ZrCo2Sb2 (P-3m1), P = 1.5 GPa by PBEsol+DMFT => coefficient of the T-linear term in the electronic heat capacity 12.035 mJ/(mol K²)
Ba2HfNbO6 (Fm-3m) by PBEsol+DMFT => coefficient of the T-linear term in the electronic heat capacity 10.29 mJ/(mol K²)